Ca3O12Se4Zn (I41/a, tetragonal); r²SCAN; electron effective mass in the ab plane 2.3 m_e; me*[001] 3.5 m_e
Cu6InPt (P-6m2, hexagonal), at 10 GPa; r²SCAN; ΔV/V -5.415 %
AgLa2 (P4/mmm, tetragonal); r²SCAN; shear modulus G 16.9 GPa; tensile modulus 43.7 GPa; Poisson ratio (ν) 0.29; crystal density 6.91 g/cm³; hydrostatic bulk modulus 35.1 GPa; universal anisotropy index A^U 0.52
theta-copper dialuminide; r²SCAN+rVV10; magnetic moment 0.00 μ_B/atom
Br6KNaTh (P-31c, trigonal); r²SCAN+rVV10 shifted to the HSE06 gap; long-wavelength refractive index 1.72; electronic dielectric constant 2.97; refractive index at a wavelength of 589 nm 1.75; long-wavelength Δn 0.006; birefringence Δn at 589 nm 0.007; V-number 33
GaB2N2P (P3m1); r²SCAN; harmonic mean of the directional hole effective masses 0.370 m_e
CrMo2Co6Zn3 (Cmmm), on the lattice of CrMo2Ir6Zn3; SevenNet-l3i5 (machine-learned potential); lowest zone-centre optic mode frequency (negative when imaginary) 39.15 cm⁻¹
Ba3InO6Rh (R-3c, rhombohedral); r²SCAN; Ba-projected mean phonon frequency 110 cm⁻¹; In-projected mean phonon frequency 165 cm⁻¹; Rh-projected mean phonon frequency 246 cm⁻¹; O-projected mean phonon frequency 371 cm⁻¹
PtBe5 (F-43m), at 300 K; r²SCAN; wavenumber below which vibrational modes carry 50% of the heat current 97 cm⁻¹; wavenumber below which vibrational modes carry 90% of the heat current 452 cm⁻¹
YIn3 on BAs(001); r²SCAN; interface energy E_int 0.23 J m-2
ClLuSe (F-43m, cubic); vdW-DF-C09; lowest zone-centre optic mode frequency (negative when imaginary) 123.9 cm⁻¹
Cl13Mo6Na(001) surface (P-1, triclinic), terminated by Cl over Cl and Cl, from the bulk band edges; HSE06; surface electron affinity 3.55 eV
O3SnTa (C2, monoclinic), indium-on-tin substitution (site 2 of 2), 1 in 6; mBEEF (remark: doubtful: the moment doesn't fit the electron count, so bands are partly filled on this k-mesh); total spin magnetic moment of the cell 0.778 μB; largest single-site spin moment (m_max) 0.093 μB
Mn3Pt(10-13) surface (P63/mmc, hexagonal); r²SCAN; work function Φ 4.10 eV
AcGa2Ir2Li (P-3m1, trigonal); r²SCAN; Ac 6d contribution to N(EF) in states per eV per Ac atom 0.31; Ac 5f contribution to N(EF) in states per eV per Ac atom 0.098; Ir 5d contribution to N(EF) in states per eV per Ir atom 0.31; Ga 4s contribution to N(EF) in states per eV per Ga atom 0.039; Ga 4p contribution to N(EF) in states per eV per Ga atom 0.32
Cs3HoSe6Y2 (C2/m, monoclinic); r²SCAN+rVV10; V/N 31.8 Å³ per atom